When Fm-3m AgCl(100) on F-43m InAs(100) is calculated with r²SCAN+rVV10 with HSE06 band edges, the Ev(film) - Ev(substrate) is -1.32 eV and the Ec(film) - Ec(substrate) is 0.75 eV.

We ran r²SCAN+rVV10 with HSE06 band edges on F-43m BeSe(110) on P4mm PbTiO3(100) and found that its Ev(film) - Ev(substrate) is 1.13 eV and its Ec(film) - Ec(substrate) is 1.61 eV.

We ran r²SCAN+rVV10 with HSE06 band edges on BaMg2As2(0001) deposited on As2Te3(201) and found that its Ev(film) - Ev(substrate) is 0.36 eV and its Ec(film) - Ec(substrate) is 1.27 eV.

We ran r²SCAN+rVV10 with HSE06 band edges on BeTe(110) deposited on Ba4As2O(001) and found that its Ev(film) - Ev(substrate) is -1.07 eV and its Ec(film) - Ec(substrate) is 0.186 eV.

We ran r²SCAN+rVV10 with dielectric-dependent hybrid r²SCAN band edges on AgGaTe2(103) deposited on CuInTe2(103), coincidence cell 2 (remark: not checked against measurements) and found that its Ev(film) - Ev(substrate) is -0.28 eV and its Ec(film) - Ec(substrate) is 0.09 eV.

When Ca2Ta2O7(110) deposited on InP(110) is calculated with r²SCAN+rVV10 with HSE06 band edges, the Ev(film) - Ev(substrate) is -0.674 eV and the Ec(film) - Ec(substrate) is 1.66 eV.

When CeO2(111) deposited on GaSe(0001) (P63/mmc) is calculated with r²SCAN+rVV10 with HSE06 band edges, the Ev(film) - Ev(substrate) is -1.52 eV and the Ec(film) - Ec(substrate) is 0.159 eV.

We ran r²SCAN+rVV10 with HSE06 band edges on HgI2(001) deposited on InGaAs2(100) [zincblende (110)] and found that its Ev(film) - Ev(substrate) is -1.29 eV and its Ec(film) - Ec(substrate) is -0.08 eV.

We ran r²SCAN+rVV10 with HSE06 band edges on P21/c SrBiO3(10-1) on F-43m ZnTe(110) and found that its Ev(film) - Ev(substrate) is -0.275 eV and its Ec(film) - Ec(substrate) is -1.22 eV.

When AlAs(110) deposited on AlP(110) is calculated with DFT-HSE06, the Ev(film) - Ev(substrate) is 0.69 eV.

When ZnCN2(110) deposited on SrTiO3(110) is calculated with r²SCAN+rVV10 with HSE06 band edges, the Ev(film) - Ev(substrate) is 1.07 eV and the Ec(film) - Ec(substrate) is 2.65 eV.

We ran r²SCAN+rVV10 with HSE06 band edges on rhombohedral MoS2(0001) deposited on CuAlS2(101) and found that its Ev(film) - Ev(substrate) is 0.29 eV and its Ec(film) - Ec(substrate) is -1.43 eV.

When CaCN2(01-12) deposited on hexagonal GaN(11-20) is calculated with r²SCAN+rVV10 with HSE06 band edges, the Ev(film) - Ev(substrate) is 0.22 eV and the Ec(film) - Ec(substrate) is 1.87 eV.

When InGaSb2(112) [zincblende (110)] deposited on InAs(110), coincidence cell 2 is calculated with r²SCAN+rVV10 with HSE06 band edges (remark: not checked against measurements), the Ev(film) - Ev(substrate) is 0.66 eV and the Ec(film) - Ec(substrate) is 0.49 eV.

We ran r²SCAN+rVV10 with HSE06 band edges on R-3m RbLaO2(0001) on I-42d AgInTe2(001) and found that its Ev(film) - Ev(substrate) is -0.633 eV and its Ec(film) - Ec(substrate) is 3.32 eV.

We ran r²SCAN+rVV10 with HSE06 band edges on P21/c Bi2O3(10-1) on P-4m2 Ga2AsP(001) [zincblende (100)] and found that its Ev(film) - Ev(substrate) is -1.69 eV.

When BaF2(110) deposited on NiO(100) is calculated with r²SCAN+rVV10 with HSE06 band edges, the Ev(film) - Ev(substrate) is -3.87 eV and the Ec(film) - Ec(substrate) is 0.34 eV.

When hexagonal MoS2(0001) deposited on Al5C3N(0001) is calculated with r²SCAN+rVV10 with HSE06 band edges, the Ev(film) - Ev(substrate) is -0.261 eV and the Ec(film) - Ec(substrate) is -1.12 eV.

We ran r²SCAN+rVV10 with HSE06 band edges on RbF(100) deposited on rhombohedral BaTiO3(11-20) and found that its Ev(film) - Ev(substrate) is -2.16 eV and its Ec(film) - Ec(substrate) is 1.92 eV.

When Fm-3m Li2O(111) on P-3m1 MgAl2C2(0001) is calculated with r²SCAN+rVV10 with HSE06 band edges, the Ev(film) - Ev(substrate) is -4.76 eV and the Ec(film) - Ec(substrate) is -0.616 eV.

When Ba2PdF6(100) deposited on ZnGa2O4(100) is calculated with r²SCAN+rVV10 with HSE06 band edges, the Ev(film) - Ev(substrate) is 0.39 eV and the Ec(film) - Ec(substrate) is -0.01 eV.

We ran r²SCAN+rVV10 with HSE06 band edges on Fm-3m Li3Sb(110) on P-4m2 Si3Ge(112) [diamond structure (110)] and found that its Ev(film) - Ev(substrate) is -0.0952 eV and its Ec(film) - Ec(substrate) is 0.108 eV.

When Na2S(111) deposited on GaAs(110), coincidence cell 3 is calculated with r²SCAN+rVV10 with HSE06 band edges, the Ev(film) - Ev(substrate) is -0.0941 eV and the Ec(film) - Ec(substrate) is 2.19 eV.

We ran r²SCAN+rVV10 with HSE06 band edges on Mg2GeO4(111) deposited on TbPO4(110) (remark: 4f levels left out) and found that its Ev(film) - Ev(substrate) is 0.0804 eV and its Ec(film) - Ec(substrate) is -2.58 eV.